Computed values

When Al6C3N2 [R-3m] is calculated with HSE06 + spin-orbit coupling, the undoped Seebeck coefficient (a, 300 K) is -485 μV/K, the undoped Seebeck coefficient (a, 600 K) is -256 μV/K, the undoped Seebeck coefficient (a, 900 K) is -182 μV/K, the undoped Seebeck coefficient (c, 300 K) is -680 μV/K, the undoped Seebeck coefficient (c, 600 K) is -405 μV/K and the undoped Seebeck coefficient (c, 900 K) is -303 μV/K.
When YIrGe2 [Immm, #71] is calculated with HSE06 + spin-orbit coupling, the undoped Seebeck coefficient (300 K) is -6 μV/K, the undoped Seebeck coefficient (600 K) is -10 μV/K and the undoped Seebeck coefficient (900 K) is -12 μV/K.